When amorphous Al2Zn2O5 on GaN is calculated with r2SCAN with hybrid band edges (remark: a learned potential made the glass), the valence-edge offset (barrier for holes) is 1.17 eV.